DFT results

## monoclinic HfO2 [P21/c], Sn substitutional on Hf paired with a S substitutional on O
PBE0 results
remark: a level of S_O–Sn_Hf may be missing
transition level above valence band (+4/+2): 1.94 eV
transition level above valence band (+2/0): 2.18 eV
transition level above valence band (0/-2): 4.99 eV

## tilasite (CaMgAsO4F), Mg vacancy
DD-RSH-CAM results
transition level above valence band (+3/+2): 0.79 eV
transition level below conduction band (+3/+2): 8.04 eV
transition level above valence band (+2/+1): 3.14 eV
transition level below conduction band (+2/+1): 5.70 eV
transition level above valence band (-1/-2): 3.49 eV
transition level below conduction band (-1/-2): 5.34 eV

## diamond cubic Si, C at an interstitial site paired with substitutional Bi
hybrid DFT (HSE06) results
remark: the host may rearrange around Bi_Si–C_i(0); the host may rearrange around Bi_Si–C_i(-1)
transition level above valence band (0/-1): 0.79 eV
transition level below conduction band (0/-1): 0.35 eV

## α-Al2O3 [R-3c], Ca substitutional on Al paired with a C substitutional on Al
hybrid DFT (HSE06) results
remark: the host may rearrange around C_Al–Ca_Al(+2)
transition level above valence band (+3/+2): 0.12 eV
transition level below conduction band (+3/+2): 7.99 eV
transition level above valence band (+2/+1): 0.66 eV
transition level below conduction band (+2/+1): 7.45 eV

## BiAgSCl2 [Cmcm], Sm substitutional on Bi
DD-RSH-CAM results
remark: 4f levels left out
transition level above valence band (+2/+1): 0.07 eV
transition level below conduction band (+2/+1): 2.45 eV
transition level above valence band (+1/0): 0.47 eV
transition level below conduction band (+1/0): 2.05 eV
transition level above valence band (0/-2): 2.49 eV
transition level below conduction band (0/-2): 0.03 eV

## LiAuF4 [C2/c], F vacancy, site 8f at 0.13 0.34 0.18
hybrid DFT (HSE06) results
transition level above valence band (+1/0): 1.83 eV
transition level below conduction band (+1/0): 2.51 eV
transition level above valence band (0/-1): 4.20 eV

## Fr2ZrW3O12 [C2], N on O's site, site 4c at 0.13 0.69 0.69
DD-RSH-CAM results
transition level above valence band (+3/+2): 2.52 eV
transition level below conduction band (+3/+2): 3.13 eV

## stibioclaudetite (SbAsO3) [P21/c], Se substitutional on As
DD-RSH-CAM results
transition level above valence band (+1/-1): 3.34 eV
transition level below conduction band (+1/-1): 2.04 eV
transition level above valence band (-1/-3): 4.20 eV
transition level below conduction band (-1/-3): 1.18 eV

## Al2K3As3 [P21/m], Mn substitutional on Al
DD-RSH-CAM results
transition level above valence band (0/-1): 0.55 eV
transition level below conduction band (0/-1): 1.93 eV

## AlCu2BS4 [I-4], Mg substitutional on Cu, site 2c at 0 0.5 0.25
r2SCAN with HSE06 band edges results
remark: further charges may be stable
transition level above valence band (+1/-1): 2.74 eV
transition level below conduction band (+1/-1): 0.26 eV

## Hf2ON2 [P1], antisite N on the O sublattice, site 1a at 0.24 0.78 0.74
r2SCAN with HSE06 band edges results
remark: further charges may be stable
transition level above valence band (0/-1): 0.41 eV
transition level below conduction band (0/-1): 2.75 eV

## C19H13BrO3S [P-1], C vacancy, site 2i at 0.1 0.12 0.43
r2SCAN+rVV10 with HSE06 band edges results
transition level above valence band (0/-1): 3.44 eV
transition level below conduction band (0/-1): 0.08 eV

## Er3NdS6 [P21/m], Zr substitutional on Nd
r2SCAN with HSE06 band edges results
remark: further charges may be stable; 4f levels left out
transition level above valence band (+1/0): 1.47 eV
transition level below conduction band (+1/0): 0.34 eV

## B-type Dy2O3, H at an interstitial site
hybrid DFT (HSE06) results
remark: 4f levels left out
transition level above valence band (+1/-1): 3.44 eV
transition level below conduction band (+1/-1): 2.12 eV

## AgSbF6 [Ia-3], Ge substitutional on Sb
r2SCAN with HSE06 band edges results
remark: further charges may be stable
transition level above valence band (0/-1): 1.46 eV
transition level below conduction band (0/-1): 2.27 eV

## SnMgN2 [I-42d], H at an interstitial site
hybrid DFT (HSE06) results
transition level above valence band (+1/0): 2.15 eV
transition level below conduction band (+1/0): 0.03 eV